Simulation summary

| crystal | space group | functional | result |
|---|---|---|---|
| Cl2 Mg2 S1 | P-3m1 | vdW-DF3-opt2 | cell volume V (5 atoms) 101.4 Å³ |
| V2CAs | P63/mmc | RPBE | unit cell volume 97.20 Å³; number of atoms in the cell 8 |
| Al2 As3 Ga1 | Pmn2₁ | HSE06 | volume of the conventional unit cell 275.3 Å³; number of formula units Z 2 |
| Cs3PbCd2F9 | P-3m1 | r2SCAN | cell volume V (15 atoms) 289.9 Å³; volume per atom 19.33 Å³ |
| C4 Si3 Zr1 | P3m1 | PBEsol | cell volume (16 atoms) 187.3 Å³ |
| copper(I) telluride | C2/m | vdW-DF3-opt2 | unit cell volume 221.4 Å³; number of atoms in the cell 12 |
| TlCuTa2Se4 | R3m | r2SCAN | volume of the unit cell (hexagonal axes) 507.6 Å³; number of atoms in the cell 24 |
| Ga1 Hf1 Pt6 | P4/mmm | rev-vdW-DF2 | unit cell volume (8 atoms) 125.4 Å³ |